DFT results

formula	symmetry	functional	result
ZrMo2Se8	P-3m1	optB88-vdW	volume of the conventional unit cell 320.9 Å³; number of atoms in the cell 11; volume per atom 29.18 Å³
rhombohedral Sn₄PbSi₃	R3m	HISS	unit cell volume (hexagonal axes, 24 atoms) 699.2 Å³; volume per atom 29.13 Å³
Cs2YCuI6	C2/m	r2SCAN+rVV10	cell volume (20 atoms) 814.2 Å³
tetragonal LiSc₂AuO₂Te₂	P4̄m2	DFT (LDA)	unit cell volume (Z = 1) 135.4 Å³
wurtzite CdTe	P6₃mc	MACE-MPA-0 (machine-learned potential)	volume of the unit cell 147.4 Å³; number of formula units Z 2
6H-SiC	-	PET-OMAD-S+D3(BJ) (machine-learned potential)	cell volume 122.0 Å³; number of atoms in the cell 12
rhombohedral NiO₂	R3̄m	r2SCAN+rVV10	cell volume V (hexagonal axes, 9 atoms) 87.39 Å³; volume per atom 9.710 Å³
orthorhombic LiBF₄	Cmcm	DFT (r2SCAN)	volume of the conventional unit cell 246.5 Å³; number of atoms in the cell 24
In4Al4As5PSb2	P1	hybrid DFT (HSE06)	unit cell volume (16 atoms) 425.4 Å³; volume per atom 26.59 Å³
cubic Y₄Sb₃P	Pm3̄m	PET-OMAD-S (machine-learned potential)	unit cell volume 216.1 Å³; number of formula units Z 1; volume per atom 27.01 Å³
AgAlSnTe4	I-4	DFT (r2SCAN)	cell volume (Z = 2) 476.1 Å³; volume per atom 34.01 Å³
MgZnO2	Cm	DFT (PBEsol)	unit cell volume 284.7 Å³; number of formula units Z 6